DFT results

DFT (r2SCAN) run on GdTa3O9 in #12, 300 K finished: lattice thermal conductivity κL in the a direction = 4.2 W m-1 K-1, κph ∥ b = 5.2 W m-1 K-1, κph ∥ c = 4.3 W m-1 K-1
DFT (r2SCAN) run on CuZn2AlSe4 in #121, 600 K finished: phononic part of the thermal conductivity = 3.7 W m-1 K-1, isotope-pure lattice thermal conductivity (LTC) = 3.7 W m-1 K-1, phonon thermal conductivity for a grain size of 100 nm = 2.2 W m-1 K-1, phononic thermal diffusivity = 2.0 mm²/s, constant-volume volumetric heat capacity ρc_v = 1.84 MJ/(m³ K), heat-capacity-weighted anharmonic linewidth (% of frequency) = 3.6
r2SCAN+U run on Ca2MnFeO5 in Pnma, at 600 K finished: lattice thermal conductivity κL in the a direction = 2.5 W m-1 K-1, κph ∥ b = 2.4 W m-1 K-1, κph ∥ c = 2.7 W m-1 K-1
r2SCAN+rVV10 run on SnP2Se6 in #146, 600 K finished: phononic part of the thermal conductivity = 1.1 W m-1 K-1, isotope-pure lattice thermal conductivity (LTC) = 1.1 W m-1 K-1, phonon thermal conductivity for a grain size of 100 nm = 0.87 W m-1 K-1, phononic thermal diffusivity = 0.71 mm²/s, constant-volume volumetric heat capacity ρc_v = 1.55 MJ/(m³ K), heat-capacity-weighted anharmonic linewidth (% of frequency) = 3.7
r2SCAN+rVV10 run on SrMg2As2 in #164, 300 K finished: phononic part of the thermal conductivity = 8.7 W m-1 K-1, isotope-pure lattice thermal conductivity (LTC) = 8.8 W m-1 K-1, phonon thermal conductivity for a grain size of 100 nm = 5.6 W m-1 K-1, phononic thermal diffusivity = 5.6 mm²/s, constant-volume volumetric heat capacity ρc_v = 1.56 MJ/(m³ K), heat-capacity-weighted anharmonic linewidth (% of frequency) = 0.87
DFT (r2SCAN) run on Ca5As4P4 in #12, 600 K finished: phononic part of the thermal conductivity = 1.6 W m-1 K-1, isotope-pure lattice thermal conductivity (LTC) = 1.6 W m-1 K-1, phonon thermal conductivity for a grain size of 100 nm = 1.3 W m-1 K-1, phononic thermal diffusivity = 0.94 mm²/s, constant-volume volumetric heat capacity ρc_v = 1.69 MJ/(m³ K), heat-capacity-weighted anharmonic linewidth (% of frequency) = 5.2
r2SCAN+U run on VO2 in P-1, at 600 K finished: lattice thermal conductivity κL in the a direction = 2.2 W m-1 K-1, κph ∥ b = 3.0 W m-1 K-1, κph ∥ c = 2.7 W m-1 K-1
DFT (r2SCAN) run on Na5PuO6 in C2/m, at 300 K finished: phononic part of the thermal conductivity = 2.5 W m-1 K-1, isotope-pure lattice thermal conductivity (LTC) = 2.5 W m-1 K-1, phonon thermal conductivity for a grain size of 100 nm = 2.0 W m-1 K-1, phononic thermal diffusivity = 0.93 mm²/s, constant-volume volumetric heat capacity ρc_v = 2.71 MJ/(m³ K), heat-capacity-weighted anharmonic linewidth (% of frequency) = 5.3
r2SCAN+rVV10 run on Sn2O3 in R-3, at 600 K finished: phononic part of the thermal conductivity = 8.7 W m-1 K-1, isotope-pure lattice thermal conductivity (LTC) = 8.7 W m-1 K-1, phonon thermal conductivity for a grain size of 100 nm = 4.6 W m-1 K-1, phononic thermal diffusivity = 3.7 mm²/s, constant-volume volumetric heat capacity ρc_v = 2.31 MJ/(m³ K), heat-capacity-weighted anharmonic linewidth (% of frequency) = 2.6
DFT (r2SCAN) run on PrScO3 in Pnma, at 300 K finished: lattice thermal conductivity κL in the a direction = 5.1 W m-1 K-1, κph ∥ b = 5.6 W m-1 K-1, κph ∥ c = 6.0 W m-1 K-1
DFT (r2SCAN) run on TaRh2 in #62, 300 K (remark: metallic, and in good metals electrons carry most of the heat; the lattice part leaves out scattering by electrons, so may be too high) finished: phononic part of the thermal conductivity = 3.9 W m-1 K-1, isotope-pure lattice thermal conductivity (LTC) = 3.9 W m-1 K-1, phonon thermal conductivity for a grain size of 100 nm = 3.2 W m-1 K-1, phononic thermal diffusivity = 1.5 mm²/s, constant-volume volumetric heat capacity ρc_v = 2.62 MJ/(m³ K), heat-capacity-weighted anharmonic linewidth (% of frequency) = 1.3
DFT (r2SCAN) run on double perovskite Sr2TbRuO6, 300 K finished: phononic part of the thermal conductivity = 3.1 W m-1 K-1, isotope-pure lattice thermal conductivity (LTC) = 3.1 W m-1 K-1, phonon thermal conductivity for a grain size of 100 nm = 2.3 W m-1 K-1, phononic thermal diffusivity = 1.3 mm²/s, constant-volume volumetric heat capacity ρc_v = 2.46 MJ/(m³ K), heat-capacity-weighted anharmonic linewidth (% of frequency) = 2.9
DFT (r2SCAN) run on V5Se4 in #12, 300 K (remark: metallic, and in good metals electrons carry most of the heat; the lattice part leaves out scattering by electrons, so may be too high) finished: phononic part of the thermal conductivity = 7.6 W m-1 K-1, isotope-pure lattice thermal conductivity (LTC) = 7.8 W m-1 K-1, phonon thermal conductivity for a grain size of 100 nm = 4.9 W m-1 K-1, phononic thermal diffusivity = 3.6 mm²/s, constant-volume volumetric heat capacity ρc_v = 2.09 MJ/(m³ K), heat-capacity-weighted anharmonic linewidth (% of frequency) = 0.65
DFT (r2SCAN) run on SrZnAsF in #129, 300 K finished: phononic part of the thermal conductivity = 4.3 W m-1 K-1, isotope-pure lattice thermal conductivity (LTC) = 4.3 W m-1 K-1, phonon thermal conductivity for a grain size of 100 nm = 3.0 W m-1 K-1, phononic thermal diffusivity = 2.1 mm²/s, constant-volume volumetric heat capacity ρc_v = 2.04 MJ/(m³ K), heat-capacity-weighted anharmonic linewidth (% of frequency) = 2.2
DFT (r2SCAN) run on SiS2 in #33, 600 K finished: lattice thermal conductivity κL in the a direction = 3.2 W m-1 K-1, κph ∥ b = 2.6 W m-1 K-1, κph ∥ c = 3.9 W m-1 K-1
DFT (r2SCAN) run on LaTeF in #194, 600 K finished: phononic part of the thermal conductivity = 2.1 W m-1 K-1, isotope-pure lattice thermal conductivity (LTC) = 2.1 W m-1 K-1, phonon thermal conductivity for a grain size of 100 nm = 1.8 W m-1 K-1, phononic thermal diffusivity = 1.3 mm²/s, constant-volume volumetric heat capacity ρc_v = 1.68 MJ/(m³ K), heat-capacity-weighted anharmonic linewidth (% of frequency) = 3.9
DFT (r2SCAN) run on AgBiOF2 in #63, 300 K finished: phononic part of the thermal conductivity = 1.9 W m-1 K-1, isotope-pure lattice thermal conductivity (LTC) = 1.9 W m-1 K-1, phonon thermal conductivity for a grain size of 100 nm = 1.7 W m-1 K-1, phononic thermal diffusivity = 0.80 mm²/s, constant-volume volumetric heat capacity ρc_v = 2.43 MJ/(m³ K), heat-capacity-weighted anharmonic linewidth (% of frequency) = 6.2
DFT (r2SCAN) run on TmVO4 in I41/amd, at 300 K finished: phononic part of the thermal conductivity = 7.5 W m-1 K-1, isotope-pure lattice thermal conductivity (LTC) = 7.5 W m-1 K-1, phonon thermal conductivity for a grain size of 100 nm = 5.3 W m-1 K-1, phononic thermal diffusivity = 3.1 mm²/s, constant-volume volumetric heat capacity ρc_v = 2.40 MJ/(m³ K), heat-capacity-weighted anharmonic linewidth (% of frequency) = 2.2
DFT (r2SCAN) run on Ti3O in #163, 600 K (remark: metallic, and in good metals electrons carry most of the heat; by PBEsol, their part is 5.8 W/(m K) at 300 K; the lattice part leaves out scattering by electrons, so may be too high) finished: lattice thermal conductivity κL in the a direction = 7.5 W m-1 K-1, κph ∥ b = 7.5 W m-1 K-1, κph ∥ c = 10 W m-1 K-1
r2SCAN+rVV10 run on BaSr3S4 in P4/mmm, at 600 K finished: phononic part of the thermal conductivity = 3.2 W m-1 K-1, isotope-pure lattice thermal conductivity (LTC) = 3.2 W m-1 K-1, phonon thermal conductivity for a grain size of 100 nm = 2.1 W m-1 K-1, phononic thermal diffusivity = 2.2 mm²/s, constant-volume volumetric heat capacity ρc_v = 1.42 MJ/(m³ K), heat-capacity-weighted anharmonic linewidth (% of frequency) = 5.0
r2SCAN+rVV10 run on Cs3BP2 in #15, 300 K finished: phononic part of the thermal conductivity = 0.52 W m-1 K-1, isotope-pure lattice thermal conductivity (LTC) = 0.53 W m-1 K-1, phonon thermal conductivity for a grain size of 100 nm = 0.42 W m-1 K-1, phononic thermal diffusivity = 0.51 mm²/s, constant-volume volumetric heat capacity ρc_v = 1.03 MJ/(m³ K)
DFT (r2SCAN) run on GeO2 in #122, 600 K finished: lattice thermal conductivity κL in the a direction = 4.4 W m-1 K-1, κph ∥ b = 4.4 W m-1 K-1, κph ∥ c = 3.0 W m-1 K-1
DFT (r2SCAN) run on SrZnAsO in #164, 300 K finished: lattice thermal conductivity κL in the a direction = 9.5 W m-1 K-1, κph ∥ b = 9.5 W m-1 K-1, κph ∥ c = 6.0 W m-1 K-1
DFT (r2SCAN) run on CuAlTeS in #24, 300 K finished: phononic part of the thermal conductivity = 4.2 W m-1 K-1, isotope-pure lattice thermal conductivity (LTC) = 4.2 W m-1 K-1, phonon thermal conductivity for a grain size of 100 nm = 2.1 W m-1 K-1, phononic thermal diffusivity = 2.5 mm²/s, constant-volume volumetric heat capacity ρc_v = 1.67 MJ/(m³ K), heat-capacity-weighted anharmonic linewidth (% of frequency) = 3.8
DFT (r2SCAN) run on Ca2RhTiO6 in #14, 300 K finished: phononic part of the thermal conductivity = 6.4 W m-1 K-1, isotope-pure lattice thermal conductivity (LTC) = 6.4 W m-1 K-1, phonon thermal conductivity for a grain size of 100 nm = 4.5 W m-1 K-1, phononic thermal diffusivity = 2.2 mm²/s, constant-volume volumetric heat capacity ρc_v = 2.93 MJ/(m³ K), heat-capacity-weighted anharmonic linewidth (% of frequency) = 2.5
DFT (r2SCAN) run on PbLa3VO8 in Cmcm, at 600 K finished: phononic part of the thermal conductivity = 1.4 W m-1 K-1, isotope-pure lattice thermal conductivity (LTC) = 1.4 W m-1 K-1, phonon thermal conductivity for a grain size of 100 nm = 1.3 W m-1 K-1, phononic thermal diffusivity = 0.58 mm²/s, constant-volume volumetric heat capacity ρc_v = 2.43 MJ/(m³ K), heat-capacity-weighted anharmonic linewidth (% of frequency) = 6.1
DFT (r2SCAN) run on Sr2Zn2O2SeS in P3m1, at 300 K finished: lattice thermal conductivity κL in the a direction = 5.2 W m-1 K-1, κph ∥ b = 5.2 W m-1 K-1, κph ∥ c = 3.1 W m-1 K-1
DFT (r2SCAN) run on Mg2CdO3 in #164, 600 K finished: lattice thermal conductivity κL in the a direction = 5.6 W m-1 K-1, κph ∥ b = 5.6 W m-1 K-1, κph ∥ c = 3.7 W m-1 K-1
DFT (r2SCAN) run on Gd5Lu3O12 in #24, 600 K finished: phononic part of the thermal conductivity = 5.0 W m-1 K-1, isotope-pure lattice thermal conductivity (LTC) = 5.0 W m-1 K-1, phonon thermal conductivity for a grain size of 100 nm = 3.3 W m-1 K-1, phononic thermal diffusivity = 1.9 mm²/s, constant-volume volumetric heat capacity ρc_v = 2.61 MJ/(m³ K), heat-capacity-weighted anharmonic linewidth (% of frequency) = 3.4
DFT (r2SCAN) run on BaGeN2 in #64, 600 K finished: phononic part of the thermal conductivity = 1.9 W m-1 K-1, isotope-pure lattice thermal conductivity (LTC) = 1.9 W m-1 K-1, phonon thermal conductivity for a grain size of 100 nm = 1.7 W m-1 K-1, phononic thermal diffusivity = 0.81 mm²/s, constant-volume volumetric heat capacity ρc_v = 2.32 MJ/(m³ K), heat-capacity-weighted anharmonic linewidth (% of frequency) = 5.1
DFT (r2SCAN) run on BaNd2PtO5 in #127, 300 K finished: phononic part of the thermal conductivity = 3.0 W m-1 K-1, isotope-pure lattice thermal conductivity (LTC) = 3.0 W m-1 K-1, phonon thermal conductivity for a grain size of 100 nm = 2.5 W m-1 K-1, phononic thermal diffusivity = 1.3 mm²/s, constant-volume volumetric heat capacity ρc_v = 2.31 MJ/(m³ K), heat-capacity-weighted anharmonic linewidth (% of frequency) = 2.9
DFT (r2SCAN) run on CsCl-type TiRu, 600 K (remark: metallic, and in good metals electrons carry most of the heat; by r2SCAN, their part is 140 W/(m K) at 300 K; the lattice part leaves out scattering by electrons, so may be too high) finished: phononic part of the thermal conductivity = 40 W m-1 K-1, isotope-pure lattice thermal conductivity (LTC) = 51 W m-1 K-1, phonon thermal conductivity for a grain size of 100 nm = 29 W m-1 K-1, phononic thermal diffusivity = 14 mm²/s, constant-volume volumetric heat capacity ρc_v = 2.80 MJ/(m³ K), heat-capacity-weighted anharmonic linewidth (% of frequency) = 0.34